Compound, Symmetry, System, Method, Remark, Lattice thermal conductivity within one 100 nm grain (a) [W/(m K)], Lattice thermal conductivity within one 100 nm grain (b) [W/(m K)], Lattice thermal conductivity within one 100 nm grain (c) [W/(m K)]
mullite-type BiMn2O5, -, temperature: 600 K, r2SCAN+U, -, 1.8, 2.6, 2.7
Zn2GeSiN4, P21, at 600 K, r2SCAN, -, 7.2, 8.7, 7.4
CrMoO3, R-3, temperature: 600 K, r2SCAN+U, -, 8.0, 8.0, 9.6
YCuS2, Pnma, at 300 K, r2SCAN, -, 1.1, 1.6, 1.1
NaTlS2, R-3m, temperature: 300 K, r2SCAN, -, 1.5, 1.5, 0.73
NbS2F2, P-1, temperature: 600 K, r2SCAN+rVV10, -, 4.7, 7.0, 1.8
Ti2V4O9, P-3c1, temperature: 600 K, r2SCAN+U, -, 5.3, 5.3, 4.8
ScBr3, R-3, at 600 K, r2SCAN+rVV10, -, 1.1, 1.1, 0.33
MnTi2GeO6, R3, temperature: 300 K, r2SCAN+U, -, 2.2, 2.2, 0.93
BaLaCuTe3, Pnma, temperature: 300 K, r2SCAN+rVV10, -, 0.82, 1.5, 0.56
CaHfV2O8, I-4m2, temperature: 600 K, r2SCAN, -, 2.2, 2.2, 2.8
Fe2Al3Si3, P21/c, temperature: 300 K, r2SCAN, "metallic, and in good metals electrons carry most of the heat; the lattice part leaves out scattering by electrons, so may be too high", 2.0, 2.0, 2.1
Sr2PN3, Cmce, temperature: 300 K, r2SCAN, -, 5.2, 2.8, 3.6
hexagonal lanthanum bromide, -, temperature: 600 K, r2SCAN+rVV10, -, 0.66, 0.66, 1.3
Sr3AlP3, Cmce, at 600 K, r2SCAN+rVV10, -, 1.0, 0.95, 1.1
CuCoV4O12, P1, temperature: 300 K, r2SCAN+U, -, 2.4, 1.8, 1.8